Calculated properties

| formula | symmetry | case | method | directionally averaged hole effective mass (harmonic mean) [m_0] | energy difference ΔE with respect to the unstrained lattice [meV atom⁻¹] | ⟨σ_∥⟩ (tension positive) [GPa] | observed |
|---|---|---|---|---|---|---|---|
| ZnTe | P6422 | -3.6% biaxial strain in the (11-20) plane, other dimensions held | r2SCAN meta-GGA | 0.222 | 31.63 | -5.749 | unstrained ZnTe (zinc blende, F-43m): hole mass 0.6 m_e (single value) |